formula, space group, functional, result
CuS2O7, P-1, GGA-PBEsol, cell volume 273.9 Å³; number of formula units Z 2; volume per atom 13.70 Å³
Mg2ZnN2, I4/mmm, GGA-PBEsol, cell volume 118.5 Å³; number of atoms in the cell 10